Calculated properties

rhombohedral NiCoO₂ (R-3m, No. 166) by r²SCAN+U -> net magnetic moment 1.0 μB per formula unit
rhombohedral ferric oxide (Fe₂O₃) (R-3c, No. 167) by LAK (remark: other calculations of this phase find no net moment) -> net magnetic moment 4.92 μB per formula unit
tetragonal MnNb₈O₇ (P4/mmm, No. 123) by DFT (r2SCAN) -> net magnetic moment 0.00 μB per formula unit
cubic YCu₂Er (Fm-3m, No. 225) by DFT (r2SCAN) (remark: another spin order may be lower) -> net magnetic moment 2.86 μB per formula unit
tetragonal La₂Th₃ (I4/mmm, No. 139) by r²SCAN+rVV10 -> net magnetic moment 0.00 μB per formula unit
monoclinic Nb₅Se₈ (C2/m, No. 12) by DFT-LDA -> net magnetic moment 0.00 μB per formula unit
trigonal Ni₃PdPt₂O₉ (P-3, No. 147) by r²SCAN+U -> net magnetic moment 0.00 μB per formula unit
LaThB2C2 (P21/m) by DFT (r2SCAN) -> net magnetic moment 0.00 μB per formula unit